Computed values

a model fitted to full electron-phonon transport (PBEsol, on bands fitted to HSE06's, with spin-orbit coupling) gives aluminum monoselenide in P63/mmc, #194 a best power factor with holes, as a mean over directions, by a model fitted to full matrix elements of 7.9 μW/(cm K²).